Calculated properties

green phase BaTm<sub>2</sub>CuO<sub>5</sub>
functional: r²SCAN shifted to the HSE06 gap
remark: 4f levels left out
absorption threshold for vertical transitions at α = 1 μm⁻¹: 3.78 eV
calculated absorption threshold measured from the band-gap energy: 0.02 eV
absorption threshold for vertical transitions at α = 10 μm⁻¹: 3.82 eV
absorption coefficient at 589 nm from direct transitions: 0.00 per μm
theoretical maximum power conversion efficiency of a 0.5 μm thick solar cell from direct absorption: 0.3 %

Cs<sub>4</sub>MnAs<sub>2</sub>Cl<sub>12</sub> [R-3m, #166]
functional: r²SCAN+U+rVV10 shifted to the HSE06 gap
absorption threshold for vertical transitions at α = 1 μm⁻¹: 3.61 eV
calculated absorption threshold measured from the band-gap energy: 0.27 eV
absorption threshold for vertical transitions at α = 10 μm⁻¹: 3.88 eV
absorption coefficient at 589 nm from direct transitions: 0.00 per μm
theoretical maximum power conversion efficiency of a 0.5 μm thick solar cell from direct absorption: 0.9 %

C<sub>15</sub>H<sub>14</sub>BrN [Cc, #9]
functional: r²SCAN+rVV10 shifted to the HSE06 gap
absorption threshold for vertical transitions at α = 1 μm⁻¹: 3.44 eV
calculated absorption threshold measured from the band-gap energy: 0.04 eV
absorption threshold for vertical transitions at α = 10 μm⁻¹: 3.47 eV
absorption coefficient at 589 nm from direct transitions: 0.00 per μm
theoretical maximum power conversion efficiency of a 0.5 μm thick solar cell from direct absorption: 1.2 %

Cs3NdCr3O12 [C2/c]
functional: r²SCAN shifted to the HSE06 gap
remark: 4f levels left out
absorption threshold for vertical transitions at α = 1 μm⁻¹: 4.12 eV
calculated absorption threshold measured from the band-gap energy: 0.09 eV
absorption threshold for vertical transitions at α = 10 μm⁻¹: 4.64 eV
absorption coefficient at 589 nm from direct transitions: 0.00 per μm
theoretical maximum power conversion efficiency of a 0.5 μm thick solar cell from direct absorption: 0.0 %

NiMnO<sub>2</sub>F<sub>2</sub> [P2/c, #13]
functional: r²SCAN+U shifted to the HSE06 gap
absorption threshold for vertical transitions at α = 1 μm⁻¹: 3.58 eV
calculated absorption threshold measured from the band-gap energy: 0.15 eV
absorption threshold for vertical transitions at α = 10 μm⁻¹: 4.10 eV
absorption coefficient at 589 nm from direct transitions: 0.00 per μm
theoretical maximum power conversion efficiency of a 0.5 μm thick solar cell from direct absorption: 0.9 %

Ga<sub>3</sub>AlN<sub>4</sub> [Cm, #8]
functional: r²SCAN shifted to the HSE06 gap
absorption threshold for vertical transitions at α = 1 μm⁻¹: 3.76 eV
calculated absorption threshold measured from the band-gap energy: 0.03 eV
absorption threshold for vertical transitions at α = 10 μm⁻¹: 4.67 eV
absorption coefficient at 589 nm from direct transitions: 0.00 per μm
theoretical maximum power conversion efficiency of a 0.5 μm thick solar cell from direct absorption: 0.4 %

C<sub>11</sub>H<sub>13</sub>N<sub>5</sub>O<sub>4</sub> [P2<sub>1</sub>, #4]
functional: r²SCAN+rVV10 shifted to the HSE06 gap
absorption threshold for vertical transitions at α = 1 μm⁻¹: 4.67 eV
calculated absorption threshold measured from the band-gap energy: 0.12 eV
absorption threshold for vertical transitions at α = 10 μm⁻¹: 4.72 eV
absorption coefficient at 589 nm from direct transitions: 0.00 per μm
theoretical maximum power conversion efficiency of a 0.5 μm thick solar cell from direct absorption: 0.0 %

LiPtIO6 [P-31c]
functional: r²SCAN shifted to the HSE06 gap
absorption threshold for vertical transitions at α = 1 μm⁻¹: 3.95 eV
calculated absorption threshold measured from the band-gap energy: 0.15 eV
absorption threshold for vertical transitions at α = 10 μm⁻¹: 4.36 eV
absorption coefficient at 589 nm from direct transitions: 0.00 per μm
theoretical maximum power conversion efficiency of a 0.5 μm thick solar cell from direct absorption: 0.1 %

CsTlMnCl<sub>4</sub> [P2<sub>1</sub>/m, #11]
functional: r²SCAN+U+rVV10 shifted to the HSE06 gap
absorption threshold for vertical transitions at α = 1 μm⁻¹: 4.71 eV
calculated absorption threshold measured from the band-gap energy: 0.13 eV
absorption threshold for vertical transitions at α = 10 μm⁻¹: 5.35 eV
absorption coefficient at 589 nm from direct transitions: 0.00 per μm
theoretical maximum power conversion efficiency of a 0.5 μm thick solar cell from direct absorption: 0.0 %

Ho3PON4 [I4/mcm]
functional: r²SCAN shifted to the HSE06 gap
remark: 4f levels left out
absorption threshold for vertical transitions at α = 1 μm⁻¹: 3.48 eV
calculated absorption threshold measured from the band-gap energy: 0.75 eV
absorption threshold for vertical transitions at α = 10 μm⁻¹: 4.34 eV
absorption coefficient at 589 nm from direct transitions: 0.00 per μm
theoretical maximum power conversion efficiency of a 0.5 μm thick solar cell from direct absorption: 1.9 %

Cs<sub>3</sub>CoO<sub>3</sub> [Cmcm, #63]
functional: r²SCAN+U+rVV10 shifted to the HSE06 gap
absorption threshold for vertical transitions at α = 1 μm⁻¹: 4.10 eV
calculated absorption threshold measured from the band-gap energy: 0.57 eV
absorption threshold for vertical transitions at α = 10 μm⁻¹: 4.15 eV
absorption coefficient at 589 nm from direct transitions: 0.00 per μm
theoretical maximum power conversion efficiency of a 0.5 μm thick solar cell from direct absorption: 0.2 %

grossite calcium dialuminate
functional: r²SCAN shifted to the HSE06 gap
absorption threshold for vertical transitions at α = 1 μm⁻¹: 6.18 eV
calculated absorption threshold measured from the band-gap energy: 0.35 eV
absorption threshold for vertical transitions at α = 10 μm⁻¹: 7.59 eV
absorption coefficient at 589 nm from direct transitions: 0.00 per μm
theoretical maximum power conversion efficiency of a 0.5 μm thick solar cell from direct absorption: 0.0 %

Mg<sub>2</sub>TiGeN<sub>4</sub> [Pmn2<sub>1</sub>, #31]
functional: r²SCAN shifted to the HSE06 gap
absorption threshold for vertical transitions at α = 1 μm⁻¹: 4.45 eV
calculated absorption threshold measured from the band-gap energy: 0.46 eV
absorption threshold for vertical transitions at α = 10 μm⁻¹: 4.83 eV
absorption coefficient at 589 nm from direct transitions: 0.00 per μm
theoretical maximum power conversion efficiency of a 0.5 μm thick solar cell from direct absorption: 0.0 %

Zr(SO4)2 [Pnma]
functional: r²SCAN shifted to the HSE06 gap
absorption threshold for vertical transitions at α = 1 μm⁻¹: 5.55 eV
calculated absorption threshold measured from the band-gap energy: 0.06 eV
absorption threshold for vertical transitions at α = 10 μm⁻¹: 5.84 eV
absorption coefficient at 589 nm from direct transitions: 0.00 per μm
theoretical maximum power conversion efficiency of a 0.5 μm thick solar cell from direct absorption: 0.0 %

C<sub>7</sub>H<sub>11</sub>KO<sub>9</sub>S [P-1, #2]
functional: r²SCAN+rVV10 shifted to the HSE06 gap
absorption threshold for vertical transitions at α = 1 μm⁻¹: 4.29 eV
calculated absorption threshold measured from the band-gap energy: 0.04 eV
absorption threshold for vertical transitions at α = 10 μm⁻¹: 4.29 eV
absorption coefficient at 589 nm from direct transitions: 0.00 per μm
theoretical maximum power conversion efficiency of a 0.5 μm thick solar cell from direct absorption: 0.0 %

Rb<sub>3</sub>CrCl<sub>6</sub> [R-3c, #167]
functional: r²SCAN+U+rVV10 shifted to the HSE06 gap
absorption threshold for vertical transitions at α = 1 μm⁻¹: 4.35 eV
calculated absorption threshold measured from the band-gap energy: 0.15 eV
absorption threshold for vertical transitions at α = 10 μm⁻¹: 4.77 eV
absorption coefficient at 589 nm from direct transitions: 0.00 per μm
theoretical maximum power conversion efficiency of a 0.5 μm thick solar cell from direct absorption: 0.0 %